RuPbTeO6 [P312], -2% biaxial strain parallel to (0001) by HISS -> theoretical band-gap energy 2.83 eV
Mg3CaCs4F12 [R-3m] by DFT (r2SCAN) -> strongest IR peak position 440 cm-1, intensity of the strongest IR band 1660 km/mol, total infrared intensity 4563 km/mol, ω_LO,max 550 cm-1